crystal, symmetry, theory, reflectivity for light of wavelength 450 nm [%], reflectivity for light of wavelength 550 nm [%], reflectivity for light of wavelength 633 nm [%], reflectivity for light of wavelength 650 nm [%]
CaMnFeP2, I-4m2, DFT-r2SCAN, 38, 44, 47, 45
CaMg3Al2, No. 12, DFT-r2SCAN, 74, 72, 71, 71